With r2SCAN+rVV10, we obtain for trigonal HgSiNSb (#156) a conventional cell volume of 85.56 Å³ and a number of formula units Z of 1.

With GGA-PBE, we obtain for KMn2O4 (P21/m) a conventional cell volume of 181.9 Å³, a number of atoms in the cell of 14 and a volume per atom of 12.99 Å³.

With optB86b-vdW, we obtain for triclinic Cu2In2SnS5 (#1) a conventional cell volume of 894.0 Å³ and a number of formula units Z of 4.

Calculations on triclinic VP2O7 (#2) with GGA-PBE yield a conventional cell volume of 192.0 Å³ and a number of atoms in the cell of 20.

Calculations on rhombohedral TlYO2 (#166) with r²SCAN yield a conventional cell volume (hexagonal axes, 12 atoms) of 202.6 Å³.

Calculations on monoclinic TaPt2Se3Te3 (#8) with rVV10 yield a conventional cell volume (18 atoms) of 465.5 Å³ and a volume per atom of 25.86 Å³.

Calculations on monoclinic Ni3SnP6 (#15) with r²SCAN yield a conventional cell volume (Z = 4) of 674.0 Å³.

With HSE, we obtain for rhombohedral Hf3Ru4Al (#166) a conventional cell volume (hexagonal axes, Z = 3) of 381.9 Å³.

Calculations on rhombohedral CdHfO3 (#155) with r²SCAN yield a conventional cell volume (hexagonal axes) of 394.2 Å³ and a number of formula units Z of 6.

Calculations on monoclinic Cu7MnFe10O24 (#12) with r²SCAN yield a conventional cell volume (84 atoms) of 874.4 Å³ and a volume per atom of 10.41 Å³.

Calculations on monoclinic Ba2CoO3 (#15) with r2SCAN+U yield a conventional cell volume of 454.8 Å³ and a number of atoms in the cell of 24.

Calculations on rhombohedral Sc4Au3Sn (#166) with r²SCAN yield a conventional cell volume (hexagonal axes) of 489.4 Å³, a number of atoms in the cell of 24 and a volume per atom of 20.39 Å³.

Calculations on monoclinic CaNi3P2 (#12) with r²SCAN yield a conventional cell volume (Z = 6) of 482.0 Å³.

Calculations on orthorhombic In3GaAs2P2 (#25) with HISS yield a conventional cell volume of 200.6 Å³ and a number of formula units Z of 1.

With GGA-PBEsol, we obtain for hexagonal Ni4GeSi (#187) a conventional cell volume of 66.21 Å³, a number of atoms in the cell of 6 and a volume per atom of 11.03 Å³.

Calculations on tetragonal Mg2TiCd (#123) with GGA-PBEsol yield a conventional cell volume (4 atoms) of 76.83 Å³.

Calculations on orthorhombic V6WRu5 (#65) with r²SCAN yield a conventional cell volume of 325.7 Å³ and a number of atoms in the cell of 24.

Calculations on CsGaCr2O8 (C2/m) with r²SCAN yield a conventional cell volume (Z = 2) of 397.4 Å³.

With PET-OMat-S (machine-learned potential), we obtain for Ga3P2Sb (P3m1) a conventional cell volume (6 atoms) of 142.5 Å³.

With LDA, we obtain for tetragonal In2AlPAs2 (#119) a conventional cell volume of 296.4 Å³ and a number of formula units Z of 2.

Calculations on orthorhombic Cs4AgBr3 (#65) with r2SCAN+rVV10 yield a conventional cell volume (16 atoms) of 770.6 Å³ and a volume per atom of 48.16 Å³.

Calculations on orthorhombic AgMoO2(AsO4) (#62) with r²SCAN yield a conventional cell volume of 500.8 Å³, a number of atoms in the cell of 36 and a volume per atom of 13.91 Å³.

Calculations on tetragonal Sr4ZnS5 (#139) with r2SCANh yield a conventional cell volume (Z = 2) of 512.1 Å³.

Calculations on cubic TaRhCu4 (#216) with GGA-PBEsol yield a conventional cell volume of 297.5 Å³, a number of atoms in the cell of 24 and a volume per atom of 12.40 Å³.